When Ag (111)/TaN-terminated TaN (0001) (ε-TaN structure) is calculated with r2SCAN+rVV10, the reversible work per unit area to separate the interface into two free surfaces is 1.51 J/m2, the work of adhesion (limited to the metal's work of cohesion) is 1.51 J/m2, the contact angle is 77 deg and the film–substrate separation is 2.38 Å. When I-42d ZnGeAs2 (110)/F-43m SiGe (110) is calculated with r2SCAN+rVV10, the reversible work per unit area to separate the interface into two free surfaces is 2.33 J/m2 and the closest atomic contact across the interface is 2.36 Å. We ran r2SCAN+rVV10 on Cmcm Ca3VN3 (010)/P-3m1 Sm2O2S (0001) and found that its work per unit area to separate the interface into two free surfaces is 1.23 J/m2, its minimum distance across the interface d_min is 2.18 Å and its interface dipole Δ is -1.15 eV. We ran r2SCAN+rVV10 on P-6m2 ZrTe (11-20)/I4/mmm WSi2 (110) and found that its work per unit area to separate the interface into two free surfaces is 2.36 J/m2, its minimum distance across the interface d_min is 2.64 Å and its work function difference (ZrTe minus WSi2) is -0.610 eV. We ran r2SCAN+rVV10 on Ti (0001)/LaOCl (001) (matlockite structure) (remark: this method failed a lab check: a work of adhesion's change between two substrates) and found that its reversible work per unit area to separate the interface into two free surfaces is 1.03 J/m2, its work of adhesion (limited to the metal's work of cohesion) is 1.03 J/m2 and its contact angle is 125 deg. When Au (001)/KBr (110) (rock salt structure) is calculated with r2SCAN+rVV10 (remark: this method failed a lab check: a work of adhesion's change between two substrates), the reversible work per unit area to separate the interface into two free surfaces is 0.47 J/m2, the work of adhesion (limited to the metal's work of cohesion) is 0.47 J/m2 and the contact angle is 131 deg. We ran r2SCAN+rVV10 on P6_3/mmc ZrNi3 (10-10)/P2_1/c HfO2 (10-1) (remark: this method failed a lab check: work of separation) and found that its work per unit area to separate the interface into two free surfaces is 2.36 J/m2. We ran r2SCAN+rVV10 on P-3m1 Hf2N2S (0001)/Fd-3m Ge (111) and found that its work per unit area to separate the interface into two free surfaces is 0.971 J/m2, its minimum distance across the interface d_min is 2.03 Å and its interface dipole Δ is -0.464 eV. We ran r2SCAN+rVV10 on Nb (110)/BaF2 (110) (fluorite structure) (remark: this method failed a lab check: a work of adhesion's change between two substrates) and found that its reversible work per unit area to separate the interface into two free surfaces is 0.53 J/m2, its work of adhesion (limited to the metal's work of cohesion) is 0.53 J/m2 and its contact angle is 142 deg. When I4/mcm Hf2Ge (211)/Fm-3m Au (100), fit 2 is calculated with r2SCAN+rVV10, the work per unit area to separate the interface into two free surfaces is 3.27 J/m2, the minimum distance across the interface d_min is 2.54 Å and the work function difference (Hf2Ge minus Au) is -0.895 eV. We ran r2SCAN+rVV10 on Pm-3m SrMnO3 (100)/I4mm BaSrTi2O6 (110) [perovskite (100)] and found that its work per unit area to separate the interface into two free surfaces is 3.08 J/m2, its minimum distance across the interface d_min is 1.88 Å and its interface dipole Δ is 3.68 eV. When Re(0001) on HfO2(110) (polar orthorhombic hafnia structure) is calculated with r2SCAN+rVV10 (remark: this method failed a lab check: a work of adhesion's change between two substrates), the reversible work per unit area to separate the interface into two free surfaces is 1.92 J/m2, the work of adhesion (limited to the metal's work of cohesion) is 1.92 J/m2 and the contact angle is 114 deg. When Re (0001)/LaAlO3 (11−20) (rhombohedral perovskite structure) is calculated with r2SCAN+rVV10 (remark: this method failed a lab check: a work of adhesion's change between two substrates), the reversible work per unit area to separate the interface into two free surfaces is 1.48 J/m2, the work of adhesion (limited to the metal's work of cohesion) is 1.48 J/m2 and the contact angle is 122 deg. We ran r2SCAN+rVV10 on P6_3/mmc Cr2AlC (0001)/Pbcn CaNb2O6 (100) (remark: this method failed a lab check: work of separation) and found that its work per unit area to separate the interface into two free surfaces is 0.41 J/m2. We ran r2SCAN+rVV10 on Fm-3m Ni (100)/P2_1/m HfS3 (001), fit 2 (remark: this method failed a lab check: work of separation) and found that its work per unit area to separate the interface into two free surfaces is 2.04 J/m2. When Au (001)/Nb2O5 (111) (B-type pentoxide structure) is calculated with r2SCAN+rVV10 (remark: this method failed a lab check: a work of adhesion's change between two substrates), the reversible work per unit area to separate the interface into two free surfaces is 0.59 J/m2, the work of adhesion (limited to the metal's work of cohesion) is 0.59 J/m2 and the contact angle is 125 deg. When I4/mmm In (101)/Pm-3m ScRh3 (100), fit 2 is calculated with r2SCAN+rVV10, the work per unit area to separate the interface into two free surfaces is 3.55 J/m2, the minimum distance across the interface d_min is 2.65 Å and the work function difference (In minus ScRh3) is -0.887 eV. We ran r2SCAN+rVV10 on P6_3/mmc Cr2AlC (0001)/P6_3/mmc Pm (0001) and found that its work per unit area to separate the interface into two free surfaces is 3.29 J/m2, its minimum distance across the interface d_min is 2.67 Å and its work function difference (Cr2AlC minus Pm) is 1.39 eV. We ran r2SCAN+rVV10 on Fm-3m Au (111)/Fm-3m K2Pt (111) (remark: this method failed a lab check: work of separation) and found that its work per unit area to separate the interface into two free surfaces is 0.95 J/m2. We ran r2SCAN+rVV10 on Pmc2_1 AlInN2 (010) [wurtzite (10-10)]/I4/mmm Bi2O2Se (101), fit 3 and found that its work per unit area to separate the interface into two free surfaces is 0.973 J/m2, its minimum distance across the interface d_min is 2.21 Å and its interface dipole Δ is 0.765 eV. When Fd-3m Mg2GeO4 (111)/Pmc2_1 ScAlN2 (100) [wurtzite (11-20)] is calculated with r2SCAN+rVV10, the work per unit area to separate the interface into two free surfaces is 2.92 J/m2, the minimum distance across the interface d_min is 1.76 Å and the interface dipole Δ is 0.883 eV. We ran r2SCAN+rVV10 on Pm-3m ThTe (110)/P6_3/mmc Ti (0001) and found that its work per unit area to separate the interface into two free surfaces is 2.72 J/m2, its minimum distance across the interface d_min is 2.77 Å and its work function difference (ThTe minus Ti) is -2.06 eV. When Fm-3m ScSe (100)/P4/nmm ThOS (001) is calculated with r2SCAN+rVV10 (remark: this method failed a lab check: work of separation), the work per unit area to separate the interface into two free surfaces is 1.50 J/m2. We ran r2SCAN+rVV10 on Pm-3m LaPb3(111) on P63/mmc K3Sb(10-10), fit 2 (remark: this method failed a lab check: work of separation) and found that its work per unit area to separate the interface into two free surfaces is 0.475 J/m2. We ran r2SCAN+rVV10 on Sb (0001)/HfN (001) (rock salt structure) and found that its reversible work per unit area to separate the interface into two free surfaces is 1.23 J/m2, its work of adhesion (limited to the metal's work of cohesion) is 0.60 J/m2, its contact angle is 0 deg and its film–substrate separation is 2.81 Å. When Pnma BaCl2 (001)/Fm-3m Li2S (111) is calculated with r2SCAN+rVV10, the work per unit area to separate the interface into two free surfaces is 0.408 J/m2, the minimum distance across the interface d_min is 2.38 Å and the interface dipole Δ is 0.620 eV. We ran r2SCAN+rVV10 on Fm-3m TiN (100)/Ia-3 Sc2O3 (100) (remark: this method failed a lab check: work of separation) and found that its work per unit area to separate the interface into two free surfaces is 1.21 J/m2. We ran r2SCAN+rVV10 on Pnnm PtO2 (010)/R-3 CaPdF6 (12-32) and found that its work per unit area to separate the interface into two free surfaces is 0.80 J/m2, its minimum distance across the interface d_min is 1.94 Å and its interface dipole Δ is 0.34 eV. When P4/nmm BiOF (001)/Pmc2_1 InGaN2 (010) [wurtzite (10-10)] is calculated with r2SCAN+rVV10, the work per unit area to separate the interface into two free surfaces is 0.934 J/m2, the minimum distance across the interface d_min is 1.97 Å and the interface dipole Δ is -1.11 eV. When R-3m GeSb2Te4 (0001)/Pnma SrV2O6 (100) is calculated with r2SCAN+rVV10, the work per unit area to separate the interface into two free surfaces is 0.19 J/m2, the minimum distance across the interface d_min is 2.85 Å and the interface dipole Δ is -1.70 eV. We ran r2SCAN+rVV10 on P6_3/mmc NiSb (10-11)/I-42d CuInTe2 (103) (remark: this method failed a lab check: work of separation) and found that its work per unit area to separate the interface into two free surfaces is 1.56 J/m2. When Cmc2_1 Ag2GeS3 (100)/R-3m Cs2O (0001) is calculated with r2SCAN+rVV10, the work per unit area to separate the interface into two free surfaces is 0.39 J/m2, the minimum distance across the interface d_min is 3.47 Å and the interface dipole Δ is 2.76 eV.